First-principles data

[r²SCAN] LaCuSi (P-6m2): cell volume (3 atoms) = 64.38 Å³, volume per atom = 21.46 Å³
[r²SCAN] Ca2UPuN4 (P2/m): unit-cell volume = 121.8 Å³, number of formula units Z = 1
[PBEsol] ordered TaSi0.5Ge1.5 (P3m1): conventional cell volume (6 atoms) = 134.1 Å³, volume per atom = 22.35 Å³
[PET-OMat-S (machine-learned potential)] CoRuNi2Si4 (P4mm): volume of the conventional unit cell (8 atoms) = 95.85 Å³